First-principles data

At the r2SCAN level, a Te vacancy paired with a Cl substitutional on Te in CdTe (remark: the host may rearrange around Cl_Te–v_Te(+1)) shows a (3+/1+) level relative to the valence band maximum of 0.37 eV. At the r²SCAN with HSE06 band edges level, a H interstitial defect in spinel Ge3N4 shows a (1+/1-) level relative to the valence band maximum of 2.71 eV and a (1+/1-) level's depth below the conduction band minimum of 0.73 eV. At the HSE06 level, a Ni substitutional on Mg in Bi2MgO4 [C2/m] shows a (2+/1+) level relative to the valence band maximum of 0.38 eV, a (2+/1+) level's depth below the conduction band minimum of 2.84 eV, a (1+/0) level relative to the valence band maximum of 0.73 eV and a (1+/0) level's depth below the conduction band minimum of 2.50 eV. According to r²SCAN with HSE06 band edges, a C substitutional on O in CuNb3O8 [P2_1/c] (4e site (0.35, 0.6, 0.54)) (remark: further charges may be stable) has a (0/2-) level relative to the valence band maximum of 0.44 eV and a (0/2-) level's depth below the conduction band minimum of 1.33 eV. According to r²SCAN+rVV10 with HSE06 band edges, a Cl substitutional on O in Bi3B5O12 [Pnma] (4c site (0.34, 0.25, 0.15)) has a (1+/0) level relative to the valence band maximum of 3.51 eV and a (1+/0) level's depth below the conduction band minimum of 1.19 eV. According to r²SCAN+rVV10 with HSE06 band edges, a Ge substitutional on As in monoclinic SiAs [C2/m] (atomic position 4i: 0.33, 0, 0.33) has a (0/1-) level relative to the valence band maximum of 0.28 eV and a (0/1-) level's depth below the conduction band minimum of 1.25 eV. At the HSE06 level, a B substitutional on Si in amorphous La–Si–O (18.2 at.% La, 18.2 at.% Si and 63.6 at.% O) (site-averaged) (remark: this method failed its lab check; a learned potential made the glass) shows a (0/1-) level relative to the valence band maximum of 1.24 eV and a (0/1-) level's depth below the conduction band minimum of 4.59 eV. According to PBE0, N on O's site next to S on O's site in β-Ga2O3 [C2/m] has a (3+/1+) level relative to the valence band maximum of 1.66 eV and a (1+/1-) level relative to the valence band maximum of 3.33 eV. According to HSE06, a H interstitial defect in Ba2Sn [Pnma] (remark: further charges may be stable) has a (1+/1-) level relative to the valence band maximum of 0.01 eV and a (1+/1-) level's depth below the conduction band minimum of 0.35 eV. According to DD-RSH-CAM, Ga on N's site in Ca3Ga2N4 [C2/c] (site 8f at 0.12 0.33 0.02) (remark: further charges may be stable) has a (1-/2-) level relative to the valence band maximum of 3.00 eV and a (1-/2-) level's depth below the conduction band minimum of 0.54 eV.